Simulation summary

LDA predicts that RbK4AuP2 (R-3m) has a heat of formation of -0.42 eV per atom.